DFT results

According to MACE-MPA-0 (machine-learned potential), IrRh3Co4Al8 (P4/mmm) has a volume of the conventional unit cell of 202.9 Å³, a number of atoms in the cell of 16 and a volume per atom of 12.68 Å³.
According to r2SCAN, AlB2-type tungsten diboride has a conventional cell volume of 26.31 Å³ and a number of atoms in the cell of 3.
At the r2SCAN+rVV10 level, titanium oxydifluoride (Cc) shows a unit cell volume (Z = 4) of 202.9 Å³.
At the PBE level, GaAlN₂ (R3m) shows a unit cell volume (hexagonal axes) of 134.4 Å³ and a number of formula units Z of 3.
At the SevenNet-l3i5 (machine-learned potential) level, Rh₃Cd₂Sb (P3̄m1) shows a unit cell volume (6 atoms) of 101.7 Å³.
At the r2SCAN level, Mg₃Fe₈Al (P3m1) shows a volume of the unit cell (12 atoms) of 168.5 Å³ and a volume per atom of 14.04 Å³.
At the MACE-MPA-0 (machine-learned potential) level, Al₅N₂P₃ (Imm2) shows a volume of the conventional unit cell of 319.1 Å³, a number of formula units Z of 2 and a volume per atom of 15.95 Å³.
According to HSE12s, ZrTiGe (I4/mmm) has a unit cell volume (12 atoms) of 215.6 Å³.
At the r2SCAN level, HfZr2Ni3PdAs4 (Pm) shows a cell volume of 182.7 Å³, a number of atoms in the cell of 11 and a volume per atom of 16.61 Å³.
According to PET-MAD-S 1.6 (machine-learned potential), VWP₂ (Imm2) has a volume of the conventional unit cell (8 atoms) of 111.4 Å³.
According to LDA, silicon dioxide (I4₁/amd) has a unit cell volume of 101.2 Å³ and a number of formula units Z of 4.
At the PBE+D3(BJ) level, Sb4S3Te3 (R3m) shows a conventional cell volume (hexagonal axes, 30 atoms) of 816.5 Å³.
At the r2SCAN level, Al₆NP₃As₂ (Pm) shows a volume of the unit cell (Z = 1) of 230.3 Å³ and a volume per atom of 19.19 Å³.
At the LDA level, titania (P4₂/nmc) shows a volume of the conventional unit cell (6 atoms) of 56.11 Å³.
According to PBEsol, vanadium monocarbide (Immm) has a conventional cell volume (4 atoms) of 34.86 Å³ and a volume per atom of 8.716 Å³.
According to GFN1-xTB (tight binding), InGa₂Al₂As₅ (R3m) has a volume of the unit cell (hexagonal axes) of 700.2 Å³, a number of formula units Z of 3 and a volume per atom of 23.34 Å³.
At the GFN1-xTB (tight binding) level, ordered GaSb₀.₂As₀.₈ (I4̄m2) shows a unit-cell volume of 501.1 Å³ and a number of atoms in the cell of 20.
According to HSE06, Ga₄TiO₈ (C2/m) has a volume of the conventional unit cell of 289.9 Å³, a number of formula units Z of 2 and a volume per atom of 11.15 Å³.
According to rVV10, Mo₃WReS₉Te (Cm) has a unit cell volume (Z = 2) of 584.2 Å³ and a volume per atom of 19.47 Å³.
According to PBEsol, weissbergite (TlSbS2) (P-1) has a unit cell volume (Z = 4) of 411.3 Å³.
According to r2SCAN, ordered PbSnMg₀.₅Cd₀.₅Se₃ (C2) has a volume of the conventional unit cell (24 atoms) of 633.4 Å³ and a volume per atom of 26.39 Å³.
At the r2SCAN level, ThGe (P6₃/mmc) shows a unit cell volume (Z = 4) of 231.9 Å³ and a volume per atom of 28.99 Å³.
At the r2SCAN+rVV10 level, Nb3Sb2Te5 (I-43m) shows a volume of the unit cell of 959.6 Å³, a number of formula units Z of 4 and a volume per atom of 23.99 Å³.
At the r2SCAN level, L12 Pd3Sn (Pm-3m) shows a cell volume V (Z = 1) of 64.08 Å³.